DFT results

* Ru4Al3 (space group R-3): r²SCAN volume of the conventional unit cell (hexagonal axes) 563.6 Å³, number of formula units Z 6
* MnCr2SeS3 (space group Cm): r²SCAN volume of the conventional unit cell 261.0 Å³, number of atoms in the cell 14
* AlGaTeSe (space group P3m1): PBE+D3(BJ) volume of the conventional unit cell 218.4 Å³, number of formula units Z 2
* cubic cesium lead bromide: GGA-PBE volume of the conventional unit cell 216.6 Å³, number of atoms in the cell 5, volume per atom 43.32 Å³
* InGaTe3 (space group P2_1/m): DFT-LDA volume of the conventional unit cell 321.7 Å³, number of formula units Z 2
* YOF (space group P63/mmc): r²SCAN volume of the conventional unit cell 164.8 Å³, number of formula units Z 4, volume per atom 13.73 Å³
* Hf5ZrSi2O16 (space group I-4m2): MACE-MPA-0+D3(BJ) (machine-learned potential) volume of the conventional unit cell 504.0 Å³, number of formula units Z 2, volume per atom 10.50 Å³
* KAgZrF6 (space group P312): r²SCAN volume of the conventional unit cell 165.7 Å³, number of formula units Z 1